Simulation summary

formula; symmetry; theory; optical reflectivity R at 450 nm [%]; optical reflectivity R at 550 nm [%]; optical reflectivity R at 633 nm [%]; optical reflectivity R at 650 nm [%]
CaTa4S8; P63/mmc; DFT-r2SCAN; 29; 28; 27; 26
Sr2Ir2Al; Immm; DFT-r2SCAN; 41; 46; 50; 50
rock salt cadmium(II) selenide; -; DFT-r2SCAN; 36; 35; 32; 32
RuAl5; P-62m; DFT-r2SCAN; 63; 60; 59; 60
Mg2Pd9Sn; I4mm; DFT-r2SCAN; 57; 60; 65; 66
NbVMoRu; F-43m; DFT-r2SCAN; 64; 61; 63; 64
Ca2Au6Sn; P-3m1; DFT-r2SCAN; 64; 71; 72; 72
La3AsS2; Immm; r2SCAN+rVV10; 24; 18; 8; 7
MgZn2-type TmTc2; -; DFT-r2SCAN; 61; 63; 66; 67
DyCuGe; P63mc; DFT-r2SCAN; 45; 60; 62; 61
Ag5Ga2Al4; C2/m; DFT-r2SCAN; 73; 75; 76; 76
YbPtGe; Pnma; DFT-r2SCAN; 39; 46; 47; 48